compound & space group & method & result \\
\hline
ordered Mg0.5Zn0.5Te & #31 & r2SCAN+rVV10 & bulk modulus B 45 GPa \\
CdZrBr6 & #163 & r2SCAN+rVV10 & mean net atomic charge of Cd from Bader analysis 1.09 e; mean net atomic charge of Zr from Bader analysis 2.28 e; mean net atomic charge of Br from Bader analysis -0.56 e \\